IrLi4N2 (No. 194)
functional: r2SCAN meta-GGA
logarithmic mean energy of the phonons that couple: 28.5 meV
product of λ and the phonons' mean square energy in r2SCAN: 279 meV²